## lanthanum silver oxysulfide (LaAgOS) (space group #156)
DFT-PBEsol results
cell volume: 85.62 Å³
number of formula units Z: 1

## MnMoTeO6 (space group #18)
r2SCAN+rVV10 results
cell volume: 238.3 Å³
number of atoms in the cell: 18
volume per atom: 13.24 Å³

## BaCaBiH (space group #187)
AM05 results
cell volume (4 atoms): 114.7 Å³
volume per atom: 28.68 Å³

## MgRh2Si (space group #63)
PET-OMat-S (machine-learned potential) results
cell volume (16 atoms): 232.9 Å³